DFT results

1. orthorhombic PbZrO3 (lead zirconate) (Pba2), holes in the valence band: r2SCAN with spin–orbit coupling peak thermoelectric power factor per relaxation time at room temperature 13 ×10¹⁰ W/(m K² s), peak thermoelectric power factor per relaxation time at 600 K 28 ×10¹⁰ W/(m K² s), peak thermoelectric power factor per relaxation time at 900 K 39 ×10¹⁰ W/(m K² s)
2. tetragonal HgTl2SiSe4 (I-42m), holes in the valence band: HSE06 with spin–orbit coupling peak thermoelectric power factor per relaxation time at room temperature 5.6 ×10¹⁰ W/(m K² s), peak thermoelectric power factor per relaxation time at 600 K 12 ×10¹⁰ W/(m K² s), peak thermoelectric power factor per relaxation time at 900 K 19 ×10¹⁰ W/(m K² s)
3. orthorhombic WO2F2 (tungsten difluoride dioxide) (Cmcm), n-type carriers: r2SCAN with spin–orbit coupling peak thermoelectric power factor per relaxation time at room temperature 13 ×10¹⁰ W/(m K² s), peak thermoelectric power factor per relaxation time at 600 K 24 ×10¹⁰ W/(m K² s), peak thermoelectric power factor per relaxation time at 900 K 35 ×10¹⁰ W/(m K² s)
4. orthorhombic MgBa2SbAs (Cmc2_1), holes in the valence band: r2SCAN with spin–orbit coupling (remark: The undoped crystal's own electrons and holes change the coefficient by 10 μV/K or more up to 10¹⁸ per cm³ at 900 K, and the second set's often at heavier doping and lower temperature too. Those values hang on the gap, and on giving electrons and holes the same relaxation time. r2SCAN usually makes a gap too narrow. HSE06 gives these bands a gap of 1.24 eV) peak relaxation-time-normalized power factor at room temperature with S at least 100 μV K⁻¹ in absolute value 5.0 ×10¹⁰ W/(m K² s)